1. Ti3BBi (P63/mmc, no. 194): r2SCAN meta-GGA cell volume V (Z = 2) 162.1 Å³
2. PbAl2Te4 (P4/nbm, no. 125): HSEsol volume of the unit cell 433.9 Å³, number of formula units Z 2
3. BaSr5Sn3 (Imm2, no. 44): DFT (PBE) cell volume V (18 atoms) 799.9 Å³
4. KBiO2 (C2/c, no. 15): BEEF-vdW unit-cell volume 332.5 Å³, number of formula units Z 4
5. CaIr2Si2 (P4/nmm, no. 129): r2SCAN meta-GGA unit cell volume 167.3 Å³, number of atoms in the cell 10, volume per atom 16.73 Å³
6. PbTi2GeO6 (P4mm, no. 99): DFT (PBEsol) unit cell volume (Z = 1) 129.4 Å³, volume per atom 12.94 Å³
7. LiLaAlSbO6 (P312, no. 149): r2SCAN meta-GGA unit cell volume (Z = 1) 117.4 Å³
8. Mg2SrS3 (P-3m1): MS0 volume of the conventional unit cell (Z = 1) 124.0 Å³
9. Ti6Ir5Ga (C2/m, no. 12): r2SCAN meta-GGA unit cell volume (Z = 2) 360.2 Å³
10. La3AsS3 (P213, no. 198): r2SCAN meta-GGA unit cell volume 698.3 Å³, number of formula units Z 4
11. 2H-molybdenum sulfide selenide (P63mc, no. 186): r2SCAN+rVV10 unit-cell volume 115.6 Å³, number of formula units Z 2
12. Ba2CoSi (R3m): PET-OMat-S (machine-learned potential) volume of the unit cell (hexagonal axes, 12 atoms) 404.3 Å³, volume per atom 33.69 Å³